When SnNiPd2 (Fm-3m, #225) is calculated with DFT-PBEsol, the N(E) within ~0.2 eV of E_F is 0.570 states/eV per atom and the average v_F is 6.032 10⁵ m/s.
When interstitial Mg in rutile MgF2 (P42/mnm) is calculated with r²SCAN with HSE06 band edges (remark: further charges may be stable), the emission FWHM at room temperature for hole capture in charge state 0 is 0.89 eV.
When beta-TeO3 is calculated with DFT-r2SCAN, the average energy of the polar longitudinal-optic modes is 70 meV.
We ran DFT-r2SCAN on Al2CuRh2MnTi2 (P-4m2, #115) and found that its avg. Bader charge (Ti) is 1.41 e, its avg. Bader charge (Mn) is -0.76 e, its avg. Bader charge (Rh) is -2.28 e, its avg. Bader charge (Cu) is -0.80 e and its avg. Bader charge (Al) is 1.65 e.
When double perovskite OsLa2LiO6 is calculated with DFT-r2SCAN, the mean Os spin moment together with the spin it induces in its surroundings is 3 μ_B.
We ran r²SCAN+rVV10 on sulvanite-type VCu3Te4 and found that its aa component of the lattice thermal conductivity tensor at room temperature (BTE with r2SCAN force constants) is 6.78 W m⁻¹ K⁻¹, its κ_lat,b (300 K, BTE, r2SCAN) is 6.78 W m⁻¹ K⁻¹, its r2SCAN BTE lattice thermal conductivity along c at room temperature is 6.78 W m⁻¹ K⁻¹, its mean free path above which phonons carry half of the heat at room temperature (Boltzmann transport, r²SCAN) is 109.4 nm, its κ_L (avg., isotopically pure, 300 K, r2SCAN-BTE) is 6.93 W m⁻¹ K⁻¹ and its τ_4ph⁻¹/τ_tot⁻¹ for heat-carrying modes (r2SCAN-BTE, T = 300 K) is 12.1 %.
We ran DFT-r2SCAN on AgIrMg2 (P4/mmm, #123) and found that its avg. Bader charge (Mg) is 1.60 e, its avg. Bader charge (Ir) is -2.17 e and its avg. Bader charge (Ag) is -1.03 e.
When CuRh2Cr (P4/mmm, #123) is calculated with DFT-r2SCAN, the electric field gradient V_zz at Cr is -1.62 ×10²¹ V/m², the η of the EFG at Cr is 0.00, the absolute value of the nuclear quadrupole coupling constant of chromium is 5.89 MHz, the highest-frequency Cr NQR line is 2.95 MHz, the electric field gradient V_zz at Rh is 3.65 ×10²¹ V/m² and the η of the EFG at Rh is 0.00.